r2SCAN gives monoclinic Ba₇AgAu₄ [#8] a mean net atomic charge of Ba from Bader analysis of 1.11 e, a mean net atomic charge of Ag from Bader analysis of -1.38 e and a mean net atomic charge of Au from Bader analysis of -1.59 e.

r2SCAN predicts that LaRhIn4 [Pmma] has a mean net atomic charge of La from Bader analysis of 1.38 e, a mean net atomic charge of Rh from Bader analysis of -1.06 e and a mean net atomic charge of In from Bader analysis of -0.08 e.

r2SCAN gives orthorhombic Ca₂CuGe₃ [#25] a mean net atomic charge of Ca from Bader analysis of 1.41 e, a mean net atomic charge of Cu from Bader analysis of -0.45 e and a mean net atomic charge of Ge from Bader analysis of -0.79 e.

r2SCAN gives rhombohedral Ba₂SrPd₉ [#166] a mean net atomic charge of Ba from Bader analysis of 1.17 e, a mean net atomic charge of Sr from Bader analysis of 1.44 e and a mean net atomic charge of Pd from Bader analysis of -0.42 e.